We ran r2SCAN+rVV10 on Mo₃WSe₈ [P6̄m2] (600 K) and found that its cubic forces at classical thermal displacements percent of harmonic is 17, its four phonon percent of heat carrying phonons scattering is 4 and its tunnelling percent of conductivity is 0.00. When CrScZnO₄ [Imma] (600 K) is calculated with r2SCAN+U, the cubic forces at classical thermal displacements percent of harmonic is 23, the four phonon percent of heat carrying phonons scattering is 10 and the tunnelling percent of conductivity is 5. We ran r2SCAN+rVV10 on wurtzite indium(III) arsenide [P6₃mc] (600 K) and found that its cubic forces at classical thermal displacements percent of harmonic is 26, its four phonon percent of heat carrying phonons scattering is 40 and its tunnelling percent of conductivity is 1. We ran r2SCAN+U on CuFe₂As₂O₁₀H₂ [P1̄] (300 K) and found that its cubic forces at classical thermal displacements percent of harmonic is 17. We ran r2SCAN+U on FeY₂SbO₇ [Imma] (300 K) and found that its cubic forces at classical thermal displacements percent of harmonic is 13, its four phonon percent of heat carrying phonons scattering is 18 and its tunnelling percent of conductivity is 25. We ran r²SCAN on iron trialuminide [P4₂/mnm] (300 K) and found that its cubic forces at classical thermal displacements percent of harmonic is 13, its four phonon percent of heat carrying phonons scattering is 6 and its tunnelling percent of conductivity is 4. When Pd₅B₂ [C2/c] (300 K) is calculated with r²SCAN, the cubic forces at classical thermal displacements percent of harmonic is 19, the four phonon percent of heat carrying phonons scattering is 11 and the tunnelling percent of conductivity is 14. When CdMg₃S₄ [P4̄3m] (300 K) is calculated with r²SCAN, the cubic forces at classical thermal displacements percent of harmonic is 21, the four phonon percent of heat carrying phonons scattering is 11 and the tunnelling percent of conductivity is 2. We ran r²SCAN on Sm3TaO7 [C2221] (at 300 K) and found that its cubic forces at classical thermal displacements percent of harmonic is 15, its four phonon percent of heat carrying phonons scattering is 15 and its tunnelling percent of conductivity is 18. We ran r²SCAN on SnCs₂Ge₃O₉ [P6₃/m] (300 K) and found that its cubic forces at classical thermal displacements percent of harmonic is 16, its four phonon percent of heat carrying phonons scattering is 21 and its tunnelling percent of conductivity is 23. When BaVO3Cl [Pnma] (at 300 K) is calculated with r²SCAN, the cubic forces at classical thermal displacements percent of harmonic is 15, the four phonon percent of heat carrying phonons scattering is 11 and the tunnelling percent of conductivity is 10. When CoNa₂Se₂ [Ibam] (300 K) is calculated with r²SCAN, the cubic forces at classical thermal displacements percent of harmonic is 27, the four phonon percent of heat carrying phonons scattering is 17 and the tunnelling percent of conductivity is 10. When CaCs₆S₄ [P6₃mc] (300 K) is calculated with r2SCAN+rVV10, the cubic forces at classical thermal displacements percent of harmonic is 27, the four phonon percent of heat carrying phonons scattering is 12 and the tunnelling percent of conductivity is 23. When Pr₂Te₄O₁₁ [C2/c] (300 K) is calculated with r²SCAN, the cubic forces at classical thermal displacements percent of harmonic is 16, the four phonon percent of heat carrying phonons scattering is 11 and the tunnelling percent of conductivity is 21. We ran r²SCAN on beta′-molybdic oxide (600 K) and found that its cubic forces at classical thermal displacements percent of harmonic is 19, its four phonon percent of heat carrying phonons scattering is 19 and its tunnelling percent of conductivity is 36. When delafossite copper(I) aluminate [R3̄m] (600 K) is calculated with r²SCAN, the cubic forces at classical thermal displacements percent of harmonic is 20, the four phonon percent of heat carrying phonons scattering is 16 and the tunnelling percent of conductivity is 1. We ran r²SCAN on RuPtSrO₆ [P312] (600 K) and found that its cubic forces at classical thermal displacements percent of harmonic is 23, its four phonon percent of heat carrying phonons scattering is 11 and its tunnelling percent of conductivity is 12. When hafnium triselenide [P2₁/m] (300 K) is calculated with r2SCAN+rVV10, the cubic forces at classical thermal displacements percent of harmonic is 17, the four phonon percent of heat carrying phonons scattering is 11 and the tunnelling percent of conductivity is 2. When Cd₃MgS₄ [P4̄3m] (300 K) is calculated with r2SCAN+rVV10, the cubic forces at classical thermal displacements percent of harmonic is 22, the four phonon percent of heat carrying phonons scattering is 27 and the tunnelling percent of conductivity is 2. When ZrBa₆S₈ [Fm3̄m] (300 K) is calculated with r2SCAN+rVV10, the cubic forces at classical thermal displacements percent of harmonic is 19, the four phonon percent of heat carrying phonons scattering is 5 and the tunnelling percent of conductivity is 6. We ran r2SCAN+rVV10 on C6H4Cl2N2NiO [P2/c] (at 300 K) and found that its cubic forces at classical thermal displacements percent of harmonic is 11. When chalcopyrite CuBSe₂ (300 K) is calculated with r²SCAN, the cubic forces at classical thermal displacements percent of harmonic is 17, the four phonon percent of heat carrying phonons scattering is 6 and the tunnelling percent of conductivity is 3. We ran r2SCAN+U on nickel chromite [Ima2] (600 K) and found that its cubic forces at classical thermal displacements percent of harmonic is 22, its four phonon percent of heat carrying phonons scattering is 6 and its tunnelling percent of conductivity is 8. We ran r²SCAN on aluminium phosphide [P4₂/mnm] (600 K) and found that its cubic forces at classical thermal displacements percent of harmonic is 24, its four phonon percent of heat carrying phonons scattering is 17 and its tunnelling percent of conductivity is 1.